DFT-PBE gives Sc4ZrAlSi4 in Amm2 a unit-cell volume (Z = 4) of 744.4 Å³ and a volume per atom of 18.61 Å³.
PET-OMAD-S (machine-learned potential) predicts that Ca4GeTe5 in I4 has a unit-cell volume of 607.4 Å³ and a number of atoms in the cell of 20.
DFT-HSE06 predicts that HgCd2ZnAs4 in P21 has a unit-cell volume of 369.8 Å³ and a number of atoms in the cell of 16.
PET-OMAD-S (machine-learned potential) predicts that ferroelectric LiTaO3 in R3c has a unit-cell volume (hexagonal axes, 30 atoms) of 314.8 Å³.
DFT-PBEsol gives Li9Sm3Tl4 in C2 a unit-cell volume of 665.9 Å³ and a number of atoms in the cell of 32.
DFT-r2SCAN predicts that As2O5 (arsenic(V) oxide) in P2_12_12_1 has a unit-cell volume (Z = 4) of 342.7 Å³.
DFT-HSE06 predicts that SrNb2S6 in P-31m has a unit-cell volume (9 atoms) of 223.1 Å³.
DFT-r2SCAN predicts that Mg2ZnS3 in Fdd2 has a unit-cell volume (Z = 16) of 2075 Å³ and a volume per atom of 21.61 Å³.
DFT-HSE06 gives Li5Ga4Al11O10N10 in Pmc2_1 a unit-cell volume of 833.6 Å³, a number of atoms in the cell of 80 and a volume per atom of 10.42 Å³.
PET-OMat-S+D3(BJ) (machine-learned potential) predicts that ZrPt3S8 in P-3m1 has a unit-cell volume of 229.9 Å³ and a number of atoms in the cell of 12.
DFT-r2SCAN predicts that ZrNbSi in Pnma has a unit-cell volume of 216.7 Å³, a number of atoms in the cell of 12 and a volume per atom of 18.06 Å³.
DFT-r2SCAN gives Pt2In in I4_1/amd a unit-cell volume of 400.6 Å³, a number of atoms in the cell of 24 and a volume per atom of 16.69 Å³.
DFT-r2SCAN gives Ni9IrPt2 in P4/mmm a unit-cell volume (Z = 1) of 141.8 Å³.
DFT-r2SCAN gives Zr2PtAl3 in P6_3/mmc a unit-cell volume (Z = 2) of 206.3 Å³ and a volume per atom of 17.19 Å³.
DFT-r2SCAN predicts that TiMoN2 in R-3m has a unit-cell volume (hexagonal axes) of 116.9 Å³ and a number of atoms in the cell of 12.
PET-OMat-S (machine-learned potential) predicts that Fe (iron) in I4/mmm (remark: doubtful) has a unit-cell volume (2 atoms) of 20.65 Å³ and a volume per atom of 10.32 Å³.